Task: estimate the DFT-r2SCAN result for rock-salt BaS.
Answer: magnetic moment per formula unit 0.00 μB

Task: estimate the DFT-r2SCAN result for TlRhS2 (R-3m).
Answer: magnetic moment per formula unit 0.00 μB

Task: estimate the DFT-PBEsol result for Nb2O3F3 (I213).
Answer: net magnetic moment 0.00 μB per formula unit

Task: estimate the DFT-r2SCAN result for Mg2C (Fm-3m).
Answer: magnetic moment 0.00 μB per formula unit

Task: estimate the r2SCAN+rVV10 result for Pb27Ti2MoO33 (P1) (remark: the magnetic order is undecided).
Answer: net moment per formula unit 0.97 μB

Task: estimate the r2SCAN+rVV10 result for Mn3Pb (Pm-3m) (remark: not the ground state).
Answer: total magnetic moment per formula unit 11.88 μB

Task: estimate the DFT-r2SCAN result for BaCuScTe3 (Cmcm).
Answer: total magnetic moment per formula unit 0.00 μ_B

Q: What does DFT-r2SCAN give for NaCd12In (Ima2)?
A: The magnetic moment is 0.00 μB per formula unit.

Q: What does r2SCAN+U+rVV10 give for TlV2Cl6 (C2/m)?
A: The net magnetic moment is 5.00 μB/formula unit.

Q: What does r2SCAN+U give for Sr4FeMoO8 (C2/m)?
A: The total magnetic moment is 0.00 μB/formula unit.

Q: What does DFT-HSE06 give for AgS2 (Pa-3)?
A: The net magnetic moment is 0.00 μB per formula unit.

Q: What does DFT-HSE06 give for NaBH4 (P42/nmc)?
A: The magnetic moment is 0.00 μB per formula unit.